Computed values

Formula	Method	E_c(LiAlGe) - E_c(SrMg2Bi2) [eV]
LiAlGe (110) [F-43m]/SrMg2Bi2 (0001) [P-3m1] interface	r2SCAN+rVV10 with HSE06 band edges	-0.38